{"compound": "Ag1 Rb4 S8 U3", "space_group": "R3̄m", "method": "r2SCAN+rVV10", "magnetic moment on the uranium atom [μ_B]": 2.16}
{"compound": "Be2 Mo3", "space_group": "P4/mbm", "system": "slab: large", "method": "RPBE", "remark": "+0.51 eV and +0.15 eV on other faces", "E_ad of C using RPBE [eV]": 0.47}
{"compound": "La1 Mo3 O48 U1 Y23", "space_group": "P1", "method": "r2SCAN", "ρ_calc [g/cm^3]": 5.53, "energy of cohesion [eV atom⁻¹]": 6.99}
{"compound": "Al1 In1 Mn1 Se4", "space_group": "I4̄", "system": "at 300 kelvin", "method": "r2SCAN+rVV10", "lattice contribution to the thermal conductivity along a within one grain of size 100 nm [W/(m·K)]": 2.3, "intragranular κ_lat along the b axis (grain size 100 nm) [W/(m·K)]": 2.3, "κ_L ∥ c (within one 100 nm grain) [W/(m·K)]": 3.5}
{"compound": "Ge2 Hf9 O32 Zr5", "space_group": "P1", "method": "HSE06", "formation energy [eV atom⁻¹]": -3.36}
{"compound": "amorphous Ga-Ge-W-O (cation ratio Ga:Ge:W = 50:30:20)", "method": "r2SCAN+rVV10", "remark": "a learned potential made the glass", "Cahill–Pohl κ_min at 300 K [W/(m·K)]": 0.74, "Cahill minimum lattice thermal conductivity κ_min at high temperature [W/(m·K)]": 0.80, "speed of sound (longitudinal) [km/s]": 4.01, "transverse sound velocity [km/s]": 2.23}
{"compound": "Cd1 P2 Rb2 Se6", "space_group": "P2₁/c", "method": "r2SCAN+rVV10", "mean atoms-in-molecules (AIM) basin volume for Rb [Å^3]": 29.1, "mean atoms-in-molecules (AIM) basin volume for Cd [Å^3]": 18.5, "mean atoms-in-molecules (AIM) basin volume for P [Å^3]": 14.7, "mean atoms-in-molecules (AIM) basin volume for Se [Å^3]": 35.6}
{"compound": "Ag8 P1", "space_group": "I4/mmm", "method": "r2SCAN", "DOS at the Fermi level [per eV per atom]": 0.27}
{"compound": "Ag1 Pt5 Sc4", "space_group": "P4/mmm", "method": "r2SCAN", "DOS at the Fermi level [per eV per atom]": 0.35}
{"compound": "La3 N1 Ru1", "space_group": "Pnma", "method": "r2SCAN", "average interband ε₂ between 800 and 2500 nm": 28}
{"compound": "B23 Ga1 Ni32", "space_group": "Pm", "system": "treated as non-magnetic", "method": "r2SCAN", "ρ_calc [g/cm^3]": 7.78, "energy of cohesion [eV atom⁻¹]": 5.53, "density of states at the Fermi level [per eV per atom]": 0.372}
{"compound": "BaMg9Au3", "space_group": "C2/m", "method": "r2SCAN", "CIELAB lightness": 88, "redness (a*)": 0.00, "b* value": 2, "C*_ab": 2}
{"compound": "(100) Ir1 La2 Ni1 Zn4 surface", "space_group": "Amm2", "system": "terminated by Zn over LaNi and, on the other side, terminated by Zn over LaIr", "method": "r2SCAN", "averaged surface energy E_surf [J m⁻²]": 1.14, "average isotropic surface stress (positive = tensile) [N/m]": 0.7}
{"compound": "Cu4 Mn1 Zr1", "space_group": "F4̄3m", "method": "r2SCAN", "calculated band gap E_g [eV]": 0.00}
{"compound": "Ca1 Pt3 Sc2", "space_group": "P4/mmm", "method": "PET-OMat-S (machine-learned potential)", "elastic stiffness constant C44 [GPa]": 36.55, "Voigt-Reuss-Hill Poisson ratio ν_VRH": 0.345, "v_L (polycrystal) [km/s]": 3.711, "v_t (polycrystal) [km/s]": 1.804, "Debye temperature Θ_D from the average sound velocity [K]": 225.0}
{"compound": "cadmium thiogallate (CdGa₂S₄)", "method": "r2SCAN", "minimum optical phonon frequency ω_min at the Γ point (imaginary modes negative) [1/cm]": 83.00}